First-principles data

crystal  symmetry  functional  remark  total spin moment [μB per formula unit]
Bi2O2(SO3)  Pnma  r2SCAN+rVV10  -  0.00
CsFeGeO4  P6_3  r²SCAN  -  0.00
Cs2TaO2N  Cmcm  r²SCAN  -  0.00
Mn2PtTe3I2  P6_3/mmc  r2SCAN+rVV10  -  0.00
Mn2Co3Si8  P4/mmm  r²SCAN  -  0.00
HgTiS2  R-3m  r2SCAN+rVV10  -  0.00
Au2SbSe3  P-1  r2SCAN+rVV10  -  0.00
sarcopside-type nickel(II) phosphate  P2_1/c  r2SCAN+U  the magnetic order is undecided  2.00